r²SCAN gives hexagonal K2SiF6 in P63mc an upper bound on the polarization switching barrier of 643 meV atom⁻¹, an upper bound on the polar well depth of 46.1 meV atom⁻¹, an upper limit of the intrinsic coercive field of 201 MV/cm and an energy of the nonpolar reference structure relative to the polar phase of 643 meV atom⁻¹. r²SCAN predicts that trigonal AlSiCN in P3m1 has an upper bound on the polarization switching barrier of 309 meV atom⁻¹, an upper limit of the intrinsic coercive field of 50.6 MV/cm and an energy of the nonpolar reference structure relative to the polar phase of 309 meV atom⁻¹. r²SCAN gives orthorhombic Al2GeO4 in Ama2 an upper bound on the polarization switching barrier of 177 meV atom⁻¹, an upper bound on the polar well depth of 169 meV atom⁻¹, an upper limit of the intrinsic coercive field of 72.1 MV/cm and an energy of the nonpolar reference structure relative to the polar phase of 177 meV atom⁻¹.